DFT results

rhombohedral BaNi3 (No. 166); HSE06; mean magnitude of the group velocity on the Fermi surface 4.573 10⁵ m/s
tetragonal K4OI2 (No. 139); r2SCAN+rVV10; density-of-states mass of conduction electrons 0.36 m₀; effective density of states at the conduction band edge at 300 K 5.4e+18 per cm³; E_CB2 − E_CB1 0.99 eV; hole mass 2.1 m₀; valence band DOS mass 6.5 m₀; valence band effective density of states Nv at 300 K 4.2e+20 per cm³
As–Sb–Se glass (43 at.% As, 19 at.% Sb and 38 at.% Se); r2SCAN+rVV10 (remark: a learned potential made the glass); mass density 4.911 g/cm3; Young's modulus 19.572 GPa; average coordination number 2.663; average nearest-neighbor bond length 2.548 angstrom; energy of formation from the elements -0.023 eV/atom
tetragonal LaIrCuGa2 (No. 129); r²SCAN; ε2 at 0.5 eV excluding the intraband (Drude) term 79; ε2 at 0.75 eV excluding the intraband (Drude) term 39; ε2 at 1 eV excluding the intraband (Drude) term 32; ε2 at 1.25 eV excluding the intraband (Drude) term 25; ε2 at 1.5 eV excluding the intraband (Drude) term 24; ε2 at 2 eV excluding the intraband (Drude) term 18